Calculations on ordered Hg₀.₇₅Cd₀.₂₅Te (space group Pmn2₁) with GW (G0W0 from HSE06) yield a calculated VBM–CBM gap of 0.44 eV.
With HSE06+SOC, we obtain for CdSnSbP (space group Cc) an intrinsic σ/τ at 300 K of 1.3e-05 ×10¹⁸ per Ω m s, an intrinsic σ/τ at 600 K of 0.0093 ×10¹⁸ per Ω m s and an intrinsic σ/τ at 900 K of 0.11 ×10¹⁸ per Ω m s.
Calculations on Pu₆VO₁₂ (space group P1̄) with r²SCAN+U yield a magnetic moment at the V site of 1.59 μB.
With DFT (r2SCAN), we obtain for TaFe2Ni9 (space group P4/mmm) a mean Bader charge on tantalum atoms of 1.36 e, a mean Bader charge on iron atoms of 0.54 e and a mean Bader charge on nickel atoms of -0.27 e.
With DFT (PBEsol), we obtain for MnIrNiAl (space group Pmmm) a lowest optical phonon frequency at Γ (imaginary shown as negative) of 146.4 cm-1.
With DFT (PBEsol), we obtain for K2LiScBr6 (space group P4/mcc) a formation energy from the elements of -1.81 eV per atom.
With DFT (r2SCAN), we obtain for Sc₂Ni₂Zn (space group P4/mbm) a principal component of the electric field gradient at the scandium site of 2.37 ×10²¹ V/m², a Sc quadrupolar asymmetry parameter ηQ of 0.04, a modulus of the scandium nuclear quadrupole coupling e²Qq/h of 12.6 MHz, a highest ν_NQR(Sc) of 2.71 MHz, a principal component of the electric field gradient at the nickel site of 5.06 ×10²¹ V/m² and a Ni quadrupolar asymmetry parameter ηQ of 0.19.
With r²SCAN+SOC, we obtain for TaMnCoIr (space group Pmmm) a mL(Co) with spins along the c direction of 0.088 μB.